Ni2AgCu3 (space group P4/mmm); EAM (force field) (remark: doubtful: it relaxed to a cell whose proportions differ from the given one's by over 8%); volume 13 Å³/atom